cubic MgTe2(100) grown on β-TeO3(01-12) was studied in r²SCAN+rVV10, where its work of separation equals 2.36 J/m², its shortest distance across equals 1.95 Å and its interface dipole equals -3.68 eV. Within r2SCAN, Ca2Sr2SiGe in P-4m2 is found to have a computed band gap of 0.64 eV. Within r2SCAN, MoRuB in Pnma is found to have a computed band gap of 0.00 eV. Ca2IrZn6 in P-3m1 was studied in SevenNet-l3i5 (machine-learned potential), where its lowest optical phonon at the zone centre (negative if imaginary) equals 69.90 cm⁻¹. Within r²SCAN+rVV10 shifted to the HSE06 gap, GeS in P6_3mc is found to have a computed onset above band gap of 1.55 eV, an onset of direct absorption at 10 per μm of 3.13 eV, a direct absorption at 589 nm of 0.00 per μm and an efficiency of an ideal solar cell 0.5 μm thick by direct absorption of 4.5 %. Within r²SCAN+SOC, holes in SrHfO3 in P4/mbm is found to have a Seebeck coefficient at 600 K (doping 1e+18 per cm³) of 782 μV/K, a Seebeck coefficient at 600 K (doping 1e+19 per cm³) of 584 μV/K, a Seebeck coefficient at 600 K (doping 1e+20 per cm³) of 387 μV/K and a Seebeck coefficient at 600 K (doping 1e+21 per cm³) of 206 μV/K. Within PBEsol, a neutral In vacancy in PdAu4In in C2/m (36-atom cell) is found to have a density of states within about 0.4 eV of the Fermi level of 0.319 states/eV per atom. V7Pt in I4/mmm was studied in HSE06, where its volume equals 13.1 Å³ per atom. Within r2SCAN, AgZnGa3 in Cmcm is found to have an absorption of a small sphere in water (400 to 700 nm) of 6.4 μm²/μm³ and an absorption of a small sphere in water (700 to 1350 nm) of 2.3 μm²/μm³. Pm-3n Mo3Si(110) on Pm-3m LaPd3(110) was studied in r²SCAN+rVV10, where its work of separation equals 3.97 J/m², its shortest distance across equals 2.58 Å and its contact potential equals -0.322 eV. Within r2SCAN, ordered Mg0.5Zn0.5Al3 in Amm2 is found to have a colour CIELAB (L*) of 94, a colour CIELAB (a*) of -1, a colour CIELAB (b*) of -2 and a colour CIELAB (C*) of 2. Conduction electrons in InGa2N3 in Cmc2_1 was studied in r²SCAN+SOC, where its highest power factor over relaxation time (300 K) equals 1.5 ×10¹⁰ W/(m K² s), its highest power factor over relaxation time (600 K) equals 4.0 ×10¹⁰ W/(m K² s) and its highest power factor over relaxation time (900 K) equals 7.2 ×10¹⁰ W/(m K² s). KGaC2O6 in R-3 was studied in HSE06+BSE, where its binding energy of the lowest direct exciton equals 2.486 eV, its energy of the lowest bright exciton equals 5.319 eV and its refractive index at 589 nm with excitons equals 1.742. RbLi2AcBr6 in R-3 was studied in r²SCAN+rVV10, where its volume equals 36.3 Å³ per atom. Within TASK, Mg2AgInS4 in I-42m is found to have a mean electron effective mass of 0.32 electron masses. FeCo4Ni8 in C2/m was studied in r2SCAN, where its nearest neighbours (Co–Co) equals 2.43 Å, its nearest neighbours (Co–Ni) equals 2.45 Å, its nearest neighbours (Ni–Ni) equals 2.45 Å and its nearest neighbours (Fe–Co) equals 2.47 Å. SrCaAs2 in P-62m (at 300 K) was studied in r²SCAN+rVV10, where its lattice thermal conductivity within one 100 nm grain (a) equals 2.5 W/(m K), its lattice thermal conductivity within one 100 nm grain (b) equals 2.5 W/(m K) and its lattice thermal conductivity within one 100 nm grain (c) equals 2.7 W/(m K). TiNi2Al5 in I4/mmm was studied in EAM (force field) (remark: doubtful: it relaxed to a cell whose proportions differ from the given one's by over 8%), where its lowest optical phonon at the zone centre (negative if imaginary) equals 114.8 cm⁻¹. Within r2SCAN, CaMg7Ag5 in Imm2 is found to have a states at the Fermi level of 0.37 per eV per atom. Within r²SCAN shifted to the HSE06 gap, Sr2PtSbO6 in C2/m is found to have a computed onset above band gap of 0.17 eV, an onset of direct absorption at 10 per μm of 2.09 eV and an efficiency of an ideal solar cell 0.5 μm thick by direct absorption of 20.2 %. Sr2RhPdSn4 in Amm2 was studied in r2SCAN, where its permittivity at 633 nm (ε1) equals 1.1 and its permittivity at 633 nm (ε2) equals 12. Within r2SCAN, Ca5In in P4/mmm is found to have a states at the Fermi level per eV per atom of its element (Ca 3d) of 0.53, a states at the Fermi level per eV per atom of its element (In 5s) of 0.068 and a states at the Fermi level per eV per atom of its element (In 5p) of 0.51. Within PET-MAD-S 1.6 (machine-learned potential), ScZr2Ag3Al3 in Amm2 is found to have a formation energy of -0.32 eV per atom. Within r²SCAN+rVV10, In2Se2S in R-3m is found to have a formation energy of -0.67 eV per atom.